First-principles data

Calculations on L12 TaIr3 with r2SCAN meta-GGA yield a total magnetic moment per formula unit of 0.00 μB. Calculations on WO2F (I4/mcm) with PBE0 yield a total magnetic moment per formula unit of 0.00 μB. Calculations on MoCd4S2 (P3m1) with r2SCAN+rVV10 yield a total magnetic moment per formula unit of 0.00 μB. With r2SCAN meta-GGA, we obtain for Sr3ScAs3 (Cmcm) a total magnetic moment per formula unit of 0.00 μB. Calculations on NbOs2 (Cmcm) with r2SCAN meta-GGA yield a total magnetic moment per formula unit of 0.00 μB. With r2SCAN meta-GGA, we obtain for MnPd15Sn4 (P4/mmm) a total magnetic moment per formula unit of 4.84 μB. Calculations on CsCeCdSe3 (Cmcm) with revTPSS yield a total magnetic moment per formula unit of 1.00 μB. Calculations on GdBiO3 (R-3) with r2SCAN meta-GGA yield a total magnetic moment per formula unit of 0.00 μB.